sodium cobalt manganese sulfide Na<sub>3</sub>CoMn<sub>3</sub>S<sub>8</sub> in R-3m, #166 | r2SCAN | volume of the conventional unit cell (hexagonal axes, 45 atoms): 838.3 Å³
CdB<sub>2</sub>O<sub>4</sub> (cadmium metaborate) in I4/m, #87 | MACE-MPA-0 (machine-learned potential) | unit cell volume: 153.9 Å³ | number of formula units Z: 2 | volume per atom: 10.99 Å³
RuNi<sub>3</sub>Ge<sub>3</sub>Si in Pm, #6 | PBEsol | volume of the conventional unit cell: 105.5 Å³ | number of atoms in the cell: 8
magnesium nickel copper antimonide MgNiCuSb in F-43m, #216 | r2SCAN | cell volume V: 244.0 Å³ | number of formula units Z: 4
Se (selenium) in P3<sub>1</sub>21, #152 | PBE+D3(BJ) | unit cell volume: 72.61 Å³ | number of atoms in the cell: 3
magnetite (iron(II,III) oxide) | PBE | volume of the conventional unit cell (56 atoms): 590.8 Å³
yttrium platinum oxide YPt<sub>3</sub>O<sub>6</sub> in Cmmm, #65 | r2SCAN | unit cell volume (Z = 2): 245.8 Å³
MgZn4S4Se in R3m | PET-MAD-S 1.6+D3(BJ) (machine-learned potential) | unit cell volume (hexagonal axes): 613.4 Å³ | number of formula units Z: 3
SiAsS in P-1 | r2SCAN+D3(BJ) | cell volume V (6 atoms): 138.4 Å³
sodium lithium manganese arsenide NaLiMn<sub>3</sub>As<sub>3</sub> in R3m, #160 | r2SCAN | cell volume V (hexagonal axes): 486.2 Å³ | number of formula units Z: 3
Ni<sub>8</sub>InB<sub>15</sub>O<sub>32</sub> in P1, #1 | r2SCAN+U | cell volume V (Z = 1): 446.3 Å³
calcium yttrium carbide CaY<sub>2</sub>C in P6<sub>3</sub>/mmc, #194 | r2SCAN | cell volume V: 220.1 Å³ | number of formula units Z: 2 | volume per atom: 27.51 Å³